RaRuF$_6$ in R$\bar{3}$m
functional: r2SCAN
effective mass of electrons: 22.00 m_e